Computed values

We ran DFT-r2SCAN on MgMoB4 (space group P6/mmm) and found that its resistivity × MFP, worst axis is 32.4 ×10⁻¹⁶ Ω m².

When Sr(Rb) in Rb2 S4 Sr1 Th1 (space group P2/m) (site 1e, (x, y, z) = (0.5, 0.5, 0), μ limit with the lowest defect E_form) is calculated with r2SCAN+rVV10 with HSE06 band edges (remark: further charges may be stable), the defect formation energy at mid-gap is -0.96 eV.